Simulation summary

* TmAlSi in Cmcm: r²SCAN intraband plasma frequency 4.47 eV, Fermi-surface rms average of vF 7.34 ×10⁵ m/s, ρ0 × λ 19.0 ×10⁻¹⁶ Ω m², lowest plasma frequency ωp 3.33 eV, highest plasma frequency ωp in any direction 5.26 eV, product of resistivity and electron mean free path along the most favourable axis 13.0 ×10⁻¹⁶ Ω m²
* orthorhombic MgNi5P3 in No. 63: r²SCAN intraband plasma frequency 2.54 eV, Fermi-surface rms average of vF 2.75 ×10⁵ m/s, ρ0 × λ 23.1 ×10⁻¹⁶ Ω m², lowest plasma frequency ωp 2.07 eV, highest plasma frequency ωp in any direction 2.75 eV, product of resistivity and electron mean free path along the most favourable axis 19.6 ×10⁻¹⁶ Ω m²
* orthorhombic Sc3C2F in No. 71: r²SCAN intraband plasma frequency 0.52 eV, Fermi-surface rms average of vF 2.47 ×10⁵ m/s, ρ0 × λ 479 ×10⁻¹⁶ Ω m², lowest plasma frequency ωp 0.45 eV, highest plasma frequency ωp in any direction 0.63 eV, product of resistivity and electron mean free path along the most favourable axis 342 ×10⁻¹⁶ Ω m²
* C15b PrMgNi4: r²SCAN intraband plasma frequency 3.34 eV, Fermi-surface rms average of vF 3.47 ×10⁵ m/s, ρ0 × λ 16.3 ×10⁻¹⁶ Ω m², degree of transport spin polarisation -31 %
* monoclinic Sc2Zr3Fe2 in No. 12: r²SCAN intraband plasma frequency 2.32 eV, Fermi-surface rms average of vF 2.25 ×10⁵ m/s, ρ0 × λ 22.6 ×10⁻¹⁶ Ω m², lowest plasma frequency ωp 1.28 eV, highest plasma frequency ωp in any direction 2.88 eV, product of resistivity and electron mean free path along the most favourable axis 15.5 ×10⁻¹⁶ Ω m²
* monoclinic Mg8Ir2Zn in No. 12: r²SCAN intraband plasma frequency 4.30 eV, Fermi-surface rms average of vF 7.32 ×10⁵ m/s, ρ0 × λ 20.2 ×10⁻¹⁶ Ω m², lowest plasma frequency ωp 3.43 eV, highest plasma frequency ωp in any direction 4.95 eV, product of resistivity and electron mean free path along the most favourable axis 15.3 ×10⁻¹⁶ Ω m²
* cubic V2W in No. 227: r²SCAN intraband plasma frequency 4.53 eV, Fermi-surface rms average of vF 4.78 ×10⁵ m/s, ρ0 × λ 12.2 ×10⁻¹⁶ Ω m²
* tetragonal CaSc2Rh3 in No. 123: r²SCAN intraband plasma frequency 5.40 eV, Fermi-surface rms average of vF 7.95 ×10⁵ m/s, ρ0 × λ 14.1 ×10⁻¹⁶ Ω m², lowest plasma frequency ωp 5.26 eV, highest plasma frequency ωp in any direction 5.65 eV, product of resistivity and electron mean free path along the most favourable axis 12.9 ×10⁻¹⁶ Ω m²
* cubic MnFeRhSi in No. 216: r²SCAN intraband plasma frequency 2.24 eV, Fermi-surface rms average of vF 2.55 ×10⁵ m/s, ρ0 × λ 27.2 ×10⁻¹⁶ Ω m²
* orthorhombic Rh5Si2B in No. 55: r²SCAN intraband plasma frequency 2.48 eV, Fermi-surface rms average of vF 2.84 ×10⁵ m/s, ρ0 × λ 24.9 ×10⁻¹⁶ Ω m², lowest plasma frequency ωp 1.95 eV, highest plasma frequency ωp in any direction 2.82 eV, product of resistivity and electron mean free path along the most favourable axis 20.1 ×10⁻¹⁶ Ω m²
* tetragonal Ba2Au4Sn3Bi in No. 115: r²SCAN intraband plasma frequency 4.23 eV, Fermi-surface rms average of vF 6.64 ×10⁵ m/s, ρ0 × λ 19.7 ×10⁻¹⁶ Ω m², lowest plasma frequency ωp 2.79 eV, highest plasma frequency ωp in any direction 4.79 eV, product of resistivity and electron mean free path along the most favourable axis 15.5 ×10⁻¹⁶ Ω m²
* orthorhombic Ba6Au5P in No. 71: r²SCAN intraband plasma frequency 2.69 eV, Fermi-surface rms average of vF 3.57 ×10⁵ m/s, ρ0 × λ 26.6 ×10⁻¹⁶ Ω m², lowest plasma frequency ωp 2.53 eV, highest plasma frequency ωp in any direction 2.98 eV, product of resistivity and electron mean free path along the most favourable axis 21.8 ×10⁻¹⁶ Ω m²
* trigonal SrAl2SnSi in No. 156: r²SCAN intraband plasma frequency 2.00 eV, Fermi-surface rms average of vF 5.00 ×10⁵ m/s, ρ0 × λ 64.7 ×10⁻¹⁶ Ω m², lowest plasma frequency ωp 1.12 eV, highest plasma frequency ωp in any direction 2.32 eV, product of resistivity and electron mean free path along the most favourable axis 50.3 ×10⁻¹⁶ Ω m²
* tetragonal W2NiIr9 in No. 123: r²SCAN intraband plasma frequency 3.95 eV, Fermi-surface rms average of vF 3.84 ×10⁵ m/s, ρ0 × λ 13.6 ×10⁻¹⁶ Ω m², lowest plasma frequency ωp 3.26 eV, highest plasma frequency ωp in any direction 4.26 eV, product of resistivity and electron mean free path along the most favourable axis 11.7 ×10⁻¹⁶ Ω m²
* monoclinic Ba3Au2Ga4 in No. 12: r²SCAN intraband plasma frequency 3.24 eV, Fermi-surface rms average of vF 4.78 ×10⁵ m/s, ρ0 × λ 24.7 ×10⁻¹⁶ Ω m², lowest plasma frequency ωp 1.53 eV, highest plasma frequency ωp in any direction 3.86 eV, product of resistivity and electron mean free path along the most favourable axis 17.0 ×10⁻¹⁶ Ω m²
* tetragonal Y2Ni4Ga3Sn in No. 115: r²SCAN intraband plasma frequency 4.54 eV, Fermi-surface rms average of vF 4.81 ×10⁵ m/s, ρ0 × λ 12.1 ×10⁻¹⁶ Ω m², lowest plasma frequency ωp 3.70 eV, highest plasma frequency ωp in any direction 4.91 eV, product of resistivity and electron mean free path along the most favourable axis 10.1 ×10⁻¹⁶ Ω m²
* monoclinic CuRh2Se4 in No. 12: r²SCAN intraband plasma frequency 3.06 eV, Fermi-surface rms average of vF 3.61 ×10⁵ m/s, ρ0 × λ 21.4 ×10⁻¹⁶ Ω m², lowest plasma frequency ωp 2.54 eV, highest plasma frequency ωp in any direction 3.47 eV, product of resistivity and electron mean free path along the most favourable axis 16.9 ×10⁻¹⁶ Ω m²
* rhombohedral Sr2LaPt9 in No. 166: r²SCAN intraband plasma frequency 3.31 eV, Fermi-surface rms average of vF 3.70 ×10⁵ m/s, ρ0 × λ 18.1 ×10⁻¹⁶ Ω m², lowest plasma frequency ωp 2.63 eV, highest plasma frequency ωp in any direction 3.60 eV, product of resistivity and electron mean free path along the most favourable axis 15.2 ×10⁻¹⁶ Ω m²
* rhombohedral Sc4Pt2AgGa in No. 166: r²SCAN intraband plasma frequency 4.34 eV, Fermi-surface rms average of vF 4.95 ×10⁵ m/s, ρ0 × λ 13.3 ×10⁻¹⁶ Ω m², lowest plasma frequency ωp 4.14 eV, highest plasma frequency ωp in any direction 4.44 eV, product of resistivity and electron mean free path along the most favourable axis 12.8 ×10⁻¹⁶ Ω m²
* monoclinic Ba12Pd5Cu in No. 12: r²SCAN+rVV10 intraband plasma frequency 2.07 eV, Fermi-surface rms average of vF 3.61 ×10⁵ m/s, ρ0 × λ 43.5 ×10⁻¹⁶ Ω m², lowest plasma frequency ωp 1.82 eV, highest plasma frequency ωp in any direction 2.47 eV, product of resistivity and electron mean free path along the most favourable axis 32.3 ×10⁻¹⁶ Ω m²
* orthorhombic In5GaSn in No. 74: r²SCAN intraband plasma frequency 6.34 eV, Fermi-surface rms average of vF 9.14 ×10⁵ m/s, ρ0 × λ 12.0 ×10⁻¹⁶ Ω m², lowest plasma frequency ωp 5.70 eV, highest plasma frequency ωp in any direction 7.00 eV, product of resistivity and electron mean free path along the most favourable axis 10.2 ×10⁻¹⁶ Ω m²
* orthorhombic Ta4SiC2 in No. 63: r²SCAN intraband plasma frequency 3.03 eV, Fermi-surface rms average of vF 3.94 ×10⁵ m/s, ρ0 × λ 22.5 ×10⁻¹⁶ Ω m², lowest plasma frequency ωp 2.90 eV, highest plasma frequency ωp in any direction 3.28 eV, product of resistivity and electron mean free path along the most favourable axis 19.4 ×10⁻¹⁶ Ω m²
* monoclinic Cu6Zn3Ge in No. 11: r²SCAN intraband plasma frequency 6.25 eV, Fermi-surface rms average of vF 8.80 ×10⁵ m/s, ρ0 × λ 11.8 ×10⁻¹⁶ Ω m², lowest plasma frequency ωp 6.00 eV, highest plasma frequency ωp in any direction 6.55 eV, product of resistivity and electron mean free path along the most favourable axis 11.0 ×10⁻¹⁶ Ω m²
* hexagonal RaCrS3 in No. 194: r²SCAN intraband plasma frequency 1.07 eV, Fermi-surface rms average of vF 1.02 ×10⁵ m/s, ρ0 × λ 51.5 ×10⁻¹⁶ Ω m², lowest plasma frequency ωp 0.87 eV, highest plasma frequency ωp in any direction 1.16 eV, product of resistivity and electron mean free path along the most favourable axis 46.8 ×10⁻¹⁶ Ω m²
* tetragonal CaPtP in No. 109: r²SCAN intraband plasma frequency 4.11 eV, Fermi-surface rms average of vF 6.44 ×10⁵ m/s, ρ0 × λ 19.1 ×10⁻¹⁶ Ω m², lowest plasma frequency ωp 3.77 eV, highest plasma frequency ωp in any direction 4.27 eV, product of resistivity and electron mean free path along the most favourable axis 16.9 ×10⁻¹⁶ Ω m²
* orthorhombic CaHfNi10 in No. 47: r²SCAN intraband plasma frequency 3.93 eV, Fermi-surface rms average of vF 3.19 ×10⁵ m/s, ρ0 × λ 11.6 ×10⁻¹⁶ Ω m², lowest plasma frequency ωp 3.38 eV, highest plasma frequency ωp in any direction 4.41 eV, product of resistivity and electron mean free path along the most favourable axis 9.00 ×10⁻¹⁶ Ω m²
* MgCrAu6 in P4/mmm: r²SCAN intraband plasma frequency 6.43 eV, Fermi-surface rms average of vF 9.06 ×10⁵ m/s, ρ0 × λ 11.2 ×10⁻¹⁶ Ω m², lowest plasma frequency ωp 6.30 eV, highest plasma frequency ωp in any direction 6.69 eV, product of resistivity and electron mean free path along the most favourable axis 10.4 ×10⁻¹⁶ Ω m²
* tetragonal Ba2CuZn4Ga3 in No. 115: r²SCAN intraband plasma frequency 4.17 eV, Fermi-surface rms average of vF 6.01 ×10⁵ m/s, ρ0 × λ 18.0 ×10⁻¹⁶ Ω m², lowest plasma frequency ωp 3.07 eV, highest plasma frequency ωp in any direction 4.63 eV, product of resistivity and electron mean free path along the most favourable axis 14.6 ×10⁻¹⁶ Ω m²
* La2RuRh4B4 in Fmmm: r²SCAN intraband plasma frequency 2.68 eV, Fermi-surface rms average of vF 5.24 ×10⁵ m/s, ρ0 × λ 37.9 ×10⁻¹⁶ Ω m², lowest plasma frequency ωp 2.36 eV, highest plasma frequency ωp in any direction 3.07 eV, product of resistivity and electron mean free path along the most favourable axis 28.0 ×10⁻¹⁶ Ω m²
* CrMn4Co10Si5 in R-3m: r²SCAN intraband plasma frequency 3.02 eV, Fermi-surface rms average of vF 3.84 ×10⁵ m/s, ρ0 × λ 22.3 ×10⁻¹⁶ Ω m², lowest plasma frequency ωp 2.10 eV, highest plasma frequency ωp in any direction 3.39 eV, product of resistivity and electron mean free path along the most favourable axis 17.9 ×10⁻¹⁶ Ω m²
* NdNi2As2 in I4/mmm: r²SCAN intraband plasma frequency 4.44 eV, Fermi-surface rms average of vF 5.91 ×10⁵ m/s, ρ0 × λ 15.2 ×10⁻¹⁶ Ω m², lowest plasma frequency ωp 4.16 eV, highest plasma frequency ωp in any direction 4.94 eV, product of resistivity and electron mean free path along the most favourable axis 12.4 ×10⁻¹⁶ Ω m²
* tetragonal Cu8O7 in No. 119: r²SCAN+U intraband plasma frequency 0.78 eV, Fermi-surface rms average of vF 1.30 ×10⁵ m/s, ρ0 × λ 142 ×10⁻¹⁶ Ω m², lowest plasma frequency ωp 0.75 eV, highest plasma frequency ωp in any direction 0.80 eV, product of resistivity and electron mean free path along the most favourable axis 121 ×10⁻¹⁶ Ω m²